Task: estimate the DFT (PBEsol) result for AlCd2AgS4 [Pmn21].
Answer: unit cell volume (16 atoms) 363.3 Å³

Q: What does DFT-LDA give for Pt?
A: The unit cell volume is 58.86 Å³, the number of atoms in the cell is 4 and the volume per atom is 14.71 Å³.